{"compound": "PtS2/HfNCl bilayer", "method": "r2SCAN+rVV10", "binding energy per unit area [meV Å⁻²]": 13.4, "interlayer separation [Å]": 3.36, "interfacial dipole [eV]": 0.0972}
{"compound": "LaOBr/ZrSeS bilayer", "method": "r2SCAN+rVV10", "binding energy per unit area [meV Å⁻²]": 11.3, "interlayer separation [Å]": 3.43, "interfacial dipole [eV]": -0.0796}
{"compound": "Mo0.25W0.75Te2/WTeSe bilayer", "method": "r2SCAN+rVV10", "binding energy per unit area [meV Å⁻²]": 17.49, "interlayer separation [Å]": 3.693, "interfacial dipole [eV]": -0.069}
{"compound": "ZrS3/SiH bilayer", "method": "r2SCAN+rVV10", "binding energy per unit area [meV Å⁻²]": 9.88, "interlayer separation [Å]": 2.63, "interfacial dipole [eV]": -0.0307}
{"compound": "ZrSeS on WSSe", "method": "r2SCAN+rVV10", "binding energy per unit area [meV Å⁻²]": 15.6, "interlayer separation [Å]": 3.48, "interfacial dipole [eV]": 0.0888}
{"compound": "MoSeTe/MoSi2N4 bilayer", "method": "r2SCAN+rVV10", "binding energy per unit area [meV Å⁻²]": 18.98, "interlayer separation [Å]": 3.626, "interfacial dipole [eV]": 0.128}
{"compound": "Mo0.75W0.25S2/GaS bilayer", "method": "r2SCAN+rVV10", "binding energy per unit area [meV Å⁻²]": 15.1, "interlayer separation [Å]": 3.43, "interfacial dipole [eV]": 0.0632}